crystal & symmetry & method & result \\
\hline
Sc4FeAu & C2/c & r2SCAN meta-GGA & energy above hull 101 meV/atom; cohesive energy 4.33 eV/atom; states at Fermi level 0.80 per eV per atom; unenhanced Sommerfeld coefficient 11.34 mJ/(mol K²); density 5.82 g/cm³; formation energy with spin-orbit coupling -0.314 eV/atom \\
Ti5PdS10 & P-1, No. 2 & r2SCAN meta-GGA & energy above hull 2 meV/atom; cohesive energy 4.99 eV/atom; states at Fermi level 0.18 per eV per atom; unenhanced Sommerfeld coefficient 7.0 mJ/(mol K²); density 3.68 g/cm³ \\